DFT results

Q: What does r2SCAN+rVV10 give for orthorhombic Cu2GeSe3?
A: The magnetic moment is 0.00 μB per atom.